InGeS₃ (No. 162), 2D form, 1 layer; r2SCAN+D3(BJ); surface electron affinity 4.40 eV
Eu(ClO₄)₃ (No. 176), (101̄0)-oriented surface, top layer a half layer of O, then a half layer of O and Cl, from the bulk band edges; HSE06; surface electron affinity 8.52 eV
LiLa4CuO8 (Cmmm), (131) surface, ending in half a plane of O over 2 La, from the bulk band edges; HSE06; surface electron affinity 3.81 eV
MnInF₃ (No. 2), (010)-oriented surface, top layer 2 F, then Mn, from the bulk band edges; r2SCAN+U+rVV10; surface electron affinity 2.83 eV
CdZnSe₂ (No. 115), (001)-oriented surface, top layer a half layer of Cd, then Se, from the bulk band edges; r2SCAN+rVV10; surface electron affinity 4.16 eV
scheelite-type YVO₄ (No. 88), (101)-oriented surface, top layer Y, then O, from the bulk band edges; r2SCAN; surface electron affinity 2.96 eV
ScIn(BO₃)₂ (No. 148), (101̄4)-oriented surface, top layer a half layer of O, then a half layer of O and ScInB₂O₂, from the bulk band edges; r2SCAN; surface electron affinity 2.74 eV
AgCuIn₂S₄ (No. 121), (103)-oriented surface, top layer a half layer of Ag, then S, from the bulk band edges; HSE06; surface electron affinity 4.82 eV
Sr₃SbP (No. 62), (010)-oriented surface, top layer a half layer of SrSb, then Sr, from the bulk band edges; r2SCAN+rVV10; surface electron affinity 2.35 eV
Y₃Si₅ON₉ (No. 57), (010)-oriented surface, top layer SiO (out of SiON₂), then 2 N, from the bulk band edges; HSE06; surface electron affinity 2.52 eV
Sr₂C₃ (No. 43), (010)-oriented surface, top layer Sr, then C, from the bulk band edges; HSE06; surface electron affinity 0.67 eV
Ca₂AlMoO₆ (No. 14), (001)-oriented surface, top layer 2 O, then AlMo, from the bulk band edges; HSE06; surface electron affinity 3.59 eV
LiAlCl₄ (No. 14), (100)-oriented surface, top layer Cl, then Li, from the bulk band edges; HSE06; surface electron affinity 1.79 eV
Ag₂InGaS₄ (No. 82), (101)-oriented surface, top layer Ag, then S, from the bulk band edges; HSE06; surface electron affinity 4.45 eV
Ca2SiSe4 (Pnma), (100) surface, ending in Ca over 2 Se, from the bulk band edges; HSE06; surface electron affinity 0.34 eV
Sr₂CaSnTe₄ (No. 10), (101̄)-oriented surface, top layer SrSnTe₂, then SrCaTe₂, from the bulk band edges; HSE06; surface electron affinity 2.67 eV